DFT results

compound & space group & functional & remark & result \\
\hline
Zr$_5$GaSn$_2$ & I4/mcm & DFT-PBEsol & - & unit cell volume (32 atoms) 667.8 Å³ \\
Zr$_4$ZnCdO & P-1 & DFT (r2SCAN) & - & unit cell volume 258.9 Å³; number of atoms in the cell 14 \\
Sr3PdAu2 & Cmmm & DFT (r2SCAN) & - & unit cell volume 644.2 Å³; number of formula units Z 4; volume per atom 26.84 Å³ \\
alpha-MgCl2 & R-3m & DFT (LDA) & - & unit cell volume (hexagonal axes) 187.9 Å³; number of atoms in the cell 9; volume per atom 20.88 Å³ \\
Pb2ZrTiO6 & R3m & DFT (LDA) & - & unit cell volume (hexagonal axes) 389.6 Å³; number of atoms in the cell 30 \\
CoTa$_2$S$_6$ & P2$_1$/m & r2SCAN+rVV10 & - & unit cell volume 1351 Å³; number of atoms in the cell 72 \\
Hg$_2$SeTe & I-42m & Stillinger-Weber (force field) & - & unit cell volume 986.7 Å³; number of formula units Z 8 \\
Pd$_2$Ga & Pnma & RPBE & - & unit cell volume 185.4 Å³; number of formula units Z 4; volume per atom 15.45 Å³ \\
Pd$_2$Th$_3$O$_8$ & I4/mmm & DFT (r2SCAN) & - & unit cell volume (26 atoms) 365.0 Å³; volume per atom 14.04 Å³ \\
Sc$_4$BiS$_3$ & I4/mmm & DFT-PBEsol & - & unit cell volume (Z = 2) 313.7 Å³ \\
Sm3Ru4Ge13 & Pm-3n & DFT (r2SCAN) & - & unit cell volume 740.8 Å³; number of formula units Z 2; volume per atom 18.52 Å³ \\
Ti$_3$Zn$_2$CuGa$_6$ & C2/m & r2SCAN+D3(BJ)-ATM & - & unit cell volume 347.0 Å³; number of atoms in the cell 24 \\
antiperovskite Fe$_3$RhN & Pm-3m & DFT-PBE & - & unit cell volume (5 atoms) 56.95 Å³ \\
alpha-SrAl$_2$O$_4$ & - & HSE06+D3 & - & unit cell volume 372.4 Å³; number of formula units Z 4 \\
ZnSnS$_3$ & R-3 & SevenNet-0 (machine-learned potential) & doubtful: it relaxed to a cell whose proportions differ from the given one's by over 8% & unit cell volume (hexagonal axes) 753.1 Å³; number of formula units Z 6 \\
InVO$_4$ & I-4 & DFT (r2SCAN) & - & unit cell volume (12 atoms) 272.9 Å³; volume per atom 22.74 Å³ \\
HfTiSi$_2$C$_4$ & P3m1 & vdW-DF-cx & - & unit cell volume 98.75 Å³; number of atoms in the cell 8; volume per atom 12.34 Å³ \\
Rb2WCl4F2 & C2/m & r2SCAN+U+rVV10 & - & unit cell volume 428.9 Å³; number of atoms in the cell 18 \\
SnGe$_4$Se$_5$ & Immm & DFT-PBEsol & - & unit cell volume 450.3 Å³; number of formula units Z 2 \\
In$_4$AsP$_3$ & P-43m & GFN1-xTB (tight binding) & - & unit cell volume 215.3 Å³; number of atoms in the cell 8 \\
K$_2$LiP & Cmcm & DFT (r2SCAN) & - & unit cell volume 454.8 Å³; number of atoms in the cell 16 \\
C9H3DyO6 & P4322 & r2SCAN+rVV10 & - & unit cell volume 1455 Å³; number of atoms in the cell 76 \\
KLiZnTe$_2$ & I-4m2 & DFT (r2SCAN) & - & unit cell volume 287.3 Å³; number of formula units Z 2; volume per atom 28.73 Å³ \\
Al$_2$(CN$_2$)$_3$ & R-3c & HSE06+D3 & - & unit cell volume (hexagonal axes) 688.4 Å³; number of formula units Z 6 \\
Cs$_3$Cd$_2$Cl$_7$ & I4/mmm & DFT-PBEsol & - & unit cell volume 737.7 Å³; number of atoms in the cell 24 \\
YInCO & R-3m & LAK & - & unit cell volume (hexagonal axes, 24 atoms) 387.9 Å³ \\
EuSe2 & I4/mcm & revPBE+D3 & - & unit cell volume 294.1 Å³; number of atoms in the cell 12 \\
AuInGe & F-43m & optB88-vdW & - & unit cell volume 284.8 Å³; number of formula units Z 4; volume per atom 23.74 Å³ \\
CuAg7P4 & P-43m & DFT-PBEsol & - & unit cell volume (12 atoms) 207.0 Å³ \\
Sr$_2$MgIrO$_6$ & I4/m & DFT (r2SCAN) & - & unit cell volume (20 atoms) 244.8 Å³ \\
CoNiSi$_2$ & Pmm2 & PET-OMat-S (machine-learned potential) & - & unit cell volume 45.67 Å³; number of atoms in the cell 4 \\
FeCo5Ge2 & I4/mmm & DFT (r2SCAN) & doubtful & unit cell volume (16 atoms) 188.1 Å³ \\